With r2SCAN, we obtain for YbPdGa (space group Pnma) a R(450 nm) of 52 %, a R(550 nm) of 58 %, a R(633 nm) of 60 % and a R(650 nm) of 62 %.
With r2SCAN, we obtain for NiCu4Zn3 (space group Immm) a R(450 nm) of 54 %, a R(550 nm) of 69 %, a R(633 nm) of 71 % and a R(650 nm) of 72 %.